[PET-OMat-S+D3(BJ) (machine-learned potential)] AlAs2In2P [P3m1]: volume of the conventional unit cell = 306.5 Å³, number of atoms in the cell = 12
[MACE-MPA-0 (machine-learned potential)] AlCu3In5 [P3m1]: volume of the conventional unit cell (9 atoms) = 188.5 Å³, volume per atom = 20.95 Å³
[DFT (PBEsol)] TaMoO4 [Cmmm]: volume of the conventional unit cell (12 atoms) = 135.4 Å³
[MACE-MPA-0 (machine-learned potential)] In3N2Sb [I-4m2]: volume of the conventional unit cell = 257.1 Å³, number of formula units Z = 2